Simulation summary

According to r2SCAN+U+rVV10, monoclinic PbCuAsO4 (P2/c, no. 13) has a computed min. direct gap of 2.36 eV. According to r2SCAN, the (001) surface of monoclinic Ca4Ru2O9 (P21/c, no. 14) (terminated by O over O and O, from the bulk band edges) has a conduction band minimum below the vacuum level of 4.21 eV. At the r2SCAN level, orthorhombic RbSb(SO4)F2 (Pna21, no. 33) (remark: without LO-TO splitting) shows an ω_max(Γ) of 1225 cm⁻¹. At the r2SCAN level, PdPO4·H2O (C2/c) shows a magnetic transition temperature (MFA) of 188 K, a Weiss temperature θ_W of -204 K, a spin-wave bandwidth of 95 meV and a fastest spin-wave speed of 57 km s⁻¹. According to r2SCAN+U, trigonal Ba3Ti2VO8 (P-3m1, no. 164) has an in-plane (ab) electron effective mass of 3.2 m_0 and an electron effective mass along the c axis of 11 m_0. At the SevenNet-0 (machine-learned potential) level, tetragonal Co2Ag (I4/mmm, no. 139) (remark: doubtful: it relaxed to a cell whose proportions differ from the given one's by over 8%) shows a formation enthalpy of 0.18 eV per atom. According to r2SCAN, rhombohedral ordered ScSe0.5S0.5 (R-3m, no. 166) has a resistivity–mean free path product in the basal plane of 14.15 10⁻¹⁶ Ω m² and a c-axis resistivity–mean free path product of 34.87 10⁻¹⁶ Ω m². At the HSE06 level, LaCoBC (Cc) (remark: doubtful: it includes the strain energy of another functional's geometry) shows a formation enthalpy of -0.14 eV per atom.